Calculated properties

r²SCAN run on monoclinic Cr₅AgS₈ (P2₁/m), (001) face, Ag termination above 2 S finished: magnetic moment within the atomic spheres of the uppermost Cr atoms = 2.61 μB
r²SCAN+rVV10 run on P-3m1 HfS2(0001) on I4/mmm Ba4As2O(001) finished: ideal work of separation (W_sep) = 0.64 J/m2, d_min (film–substrate) = 3.09 Å, interface dipole barrier = 1.89 eV